Calculated properties

With DFT (r2SCAN), we obtain for tetragonal AlGa2Zr in No. 139 a conventional cell volume of 271.5 Å³ and a number of formula units Z of 4.

Calculations on tetragonal AmO2 (americium dioxide) in No. 136 with r2SCAN-L yield a volume of the unit cell of 90.20 Å³, a number of atoms in the cell of 6 and a volume per atom of 15.03 Å³.

With PET-OMat-S (machine-learned potential), we obtain for Al2BP3 in I-4m2 a cell volume of 211.0 Å³ and a number of atoms in the cell of 12.

With DFT (PBEsol), we obtain for orthorhombic IrPdSi2 in No. 25 a conventional cell volume (12 atoms) of 164.0 Å³.

With DFT (PBEsol), we obtain for tetragonal InAgAuPd in No. 119 a conventional cell volume of 135.4 Å³ and a number of formula units Z of 2.

With DFT (PBEsol), we obtain for orthorhombic Al4IrTi in No. 65 a unit-cell volume of 217.9 Å³ and a number of atoms in the cell of 12.

Calculations on La2Rh in R-3m with PET-MAD-S 1.6 (machine-learned potential) yield a cell volume (hexagonal axes, 9 atoms) of 282.3 Å³.

Calculations on MnSe in Cmc21 with DFT (r2SCAN) yield a volume of the unit cell of 200.1 Å³ and a number of atoms in the cell of 8.

Calculations on TaMoS3Se in P3m1 with DFT (LDA) yield a unit cell volume (6 atoms) of 109.1 Å³ and a volume per atom of 18.19 Å³.

With DFT (r2SCAN), we obtain for tetragonal Ga7InMg4Te16 in No. 81 a unit cell volume of 917.8 Å³ and a number of atoms in the cell of 28.

Calculations on Ba2HfS4 in I4/mmm with DFT (r2SCAN) yield a unit-cell volume of 386.7 Å³ and a number of formula units Z of 2.

Calculations on tetragonal AgCuBeGeS4 in No. 82 with DFT (PBEsol) yield a volume of the conventional unit cell (Z = 2) of 288.5 Å³ and a volume per atom of 18.03 Å³.